Within hybrid DFT (HSE06), silver metagermanate (P2_12_12_1, no. 19) is found to have a unit cell volume of 352.8 Å³ and a number of formula units Z of 4.
Within r2SCAN+D3(BJ), tellurium dioxide (Aea2, no. 41) is found to have a unit cell volume of 168.7 Å³ and a number of atoms in the cell of 12.
Within DFT (LDA), vanadium disulfide (P6_3mc, no. 186) (remark: doubtful) is found to have a unit cell volume (6 atoms) of 94.20 Å³ and a volume per atom of 15.70 Å³.
lithium amide (I-4, no. 82) was studied in r2SCAN+D3, where its unit cell volume equals 241.3 Å³ and its number of formula units Z equals 8.
Co2PtNb4Se12 (C2/m) was studied in r2SCAN+rVV10, where its unit cell volume (38 atoms) equals 810.2 Å³ and its volume per atom equals 21.32 Å³.
beta-lead dioxide (P4_2/mnm, no. 136) was studied in DFT (r2SCAN), where its unit cell volume (Z = 2) equals 85.13 Å³.
Within optB88-vdW, Hf1 Nb4 (C2/m, no. 12) is found to have a unit cell volume (Z = 2) of 187.0 Å³.
Ac2 I1 N1 Te1 (C2/m, no. 12) was studied in PET-MAD-S 1.6 (machine-learned potential), where its unit cell volume equals 687.2 Å³ and its number of formula units Z equals 4.
graphite (carbon) (P6_3/mmc, no. 194) was studied in r2SCAN+rVV10, where its unit cell volume equals 34.77 Å³ and its number of atoms in the cell equals 4.
Within r2SCAN+rVV10, Pd2 Te3 (R-3m, no. 166) is found to have a unit cell volume (hexagonal axes) of 708.1 Å³ and a number of atoms in the cell of 30.
Within PET-MAD-S 1.6 (machine-learned potential), Pt2 Sn1 Ta1 Te8 (P2/m, no. 10) is found to have a unit cell volume of 344.8 Å³ and a number of atoms in the cell of 12.
Ag15 Br17 I1 Li3 (P31m, no. 157) was studied in r2SCAN+D4, where its unit cell volume (Z = 1) equals 1019 Å³.
GaNbO4 (Pnc2) was studied in SevenNet-l3i5 (machine-learned potential), where its unit cell volume equals 133.5 Å³ and its number of formula units Z equals 2.
Within SevenNet-0+D3(BJ) (machine-learned potential), RbLiS (P4/nmm) is found to have a unit cell volume of 136.4 Å³, a number of atoms in the cell of 6 and a volume per atom of 22.73 Å³.
Within DFT (PBEsol), H1 Li4 P1 (I4_1/a, no. 88) is found to have a unit cell volume of 335.0 Å³ and a number of formula units Z of 4.
Br1 Cl1 I6 Mg4 (Cm, no. 8) was studied in HSE06+D3, where its unit cell volume equals 794.2 Å³ and its number of atoms in the cell equals 24.